First-principles data

Q: What does r²SCAN give for Ir as a dilute alloying solute in C40 NbSi2 (remark: it replaces Nb; with a chemical potential of -1.61 eV for the replaced atom)?
A: The solution enthalpy referenced to the pure solute element is -0.33 eV.

Q: What does r²SCAN give for Pd as a dilute alloying solute in Mn2Al3 (P4132, cubic) (remark: it replaces Al; with a chemical potential of -0.16 eV for the replaced atom)?
A: The solution enthalpy referenced to the pure solute element is -1.35 eV.

Q: What does r²SCAN give for a dilute Mo solute in Al (Fm-3m) (remark: it replaces Al)?
A: The solution enthalpy referenced to the pure solute element is -0.86 eV, the solution enthalpy at the solid solubility limit is 0.74 eV, the ΔV is -2.8 Å³ per solute atom and the maximum binding energy between the solute and a neighbouring vacancy is -0.28 eV.

Q: What does r²SCAN give for Al as a dilute alloying solute in Sr11In7 (Fm-3m, cubic) (remark: it replaces In; with a chemical potential of -0.97 eV for the replaced atom)?
A: The solution enthalpy referenced to the pure solute element is -0.37 eV.